compound, space group, functional, remark, result
Pt₂GeSi, Pm, PET-OMat-S (machine-learned potential), -, unit cell volume 189.5 Å³; number of formula units Z 3; volume per atom 15.79 Å³
simple cubic Bi, Pm3̄m, rev-vdW-DF2, -, unit cell volume (1 atom) 34.63 Å³
PrAs, P4/mmm, r2SCAN+rVV10, -, unit cell volume (Z = 1) 49.44 Å³
Er4Rh7Sb6, Im-3m, DFT (r2SCAN), -, unit cell volume (34 atoms) 657.2 Å³
LaZrZnCd, I4/mmm, r2SCAN+SOC, -, unit cell volume 380.4 Å³; number of formula units Z 4
Sc₃InN₄, P2₁/m, PET-OMat-S (machine-learned potential), -, unit cell volume (16 atoms) 190.3 Å³
TiFeIr₆, P4/mmm, DFT (r2SCAN), -, unit cell volume (Z = 1) 112.5 Å³
La₂Co₃RhPt₆, C2/m, hybrid DFT (HSE06), not the ground state; doubtful: the cell isn't fully relaxed, unit cell volume 430.4 Å³; number of atoms in the cell 24
Co₂Al₃, P3̄m1, DFT (r2SCAN), -, unit cell volume 66.58 Å³; number of atoms in the cell 5
Y₃Co₂Zn, P4/mmm, hybrid DFT (HSE06), doubtful, unit cell volume (6 atoms) 129.1 Å³; volume per atom 21.52 Å³
Ti2Mo, Pnma, DFT (r2SCAN), -, unit cell volume (12 atoms) 196.6 Å³; volume per atom 16.38 Å³
In₄GaSb₃N₂, Imm2, PET-MAD-S 1.6 (machine-learned potential), -, unit cell volume 484.9 Å³; number of atoms in the cell 20; volume per atom 24.24 Å³
La₃TaBi₂As₃, P6₃/mcm, DFT (r2SCAN), -, unit cell volume 487.8 Å³; number of formula units Z 2
RbScSe₂, R3̄m, r2SCANh, -, "unit cell volume (hexagonal axes, 12 atoms) 330.2 Å³"
La5FeAu2, Pbam, DFT (r2SCAN), -, unit cell volume 457.6 Å³; number of atoms in the cell 16
Ir₃Cu, R3̄m, DFT (r2SCAN), -, "unit cell volume (hexagonal axes, Z = 3) 164.0 Å³"